{"formula": "Cu16Zn7InSn8NTe7Se24", "sg": "Cm, no. 8", "xc": "HSEsol", "magnetic moment per formula unit [μB]": 0.00}
{"formula": "fergusonite samarium niobate", "xc": "r2SCAN meta-GGA", "remark": "4f moments left out", "magnetic moment [μB per formula unit]": 0.00}
{"formula": "Sc5SbTe4", "sg": "I4/m, no. 87", "xc": "r2SCAN meta-GGA", "magnetic moment per formula unit [μB]": 0.00}
{"formula": "NaMgH3 (sodium magnesium hydride)", "sg": "P6_3/mmc, no. 194", "xc": "r²SCAN+rVV10", "magnetic moment [μB per formula unit]": 0.00}
{"formula": "Mn2FePtNi4", "sg": "P-1, no. 2", "xc": "DFT (PBEsol)", "remark": "another spin order may be lower", "total spin moment [μB per formula unit]": 10.10}
{"formula": "Ba3Nb2Tc2O12", "sg": "P4/mmm, no. 123", "xc": "r2SCAN meta-GGA", "net magnetic moment [μB per formula unit]": 0.00}
{"formula": "Heusler VCo2Sn", "xc": "HSE12s", "remark": "doubtful: the cell isn't fully relaxed", "magnetic moment [μB per formula unit]": 6.38}
{"formula": "CaPb7", "sg": "Fm-3m, no. 225", "xc": "r2SCAN meta-GGA", "net magnetic moment [μB per formula unit]": 0.00}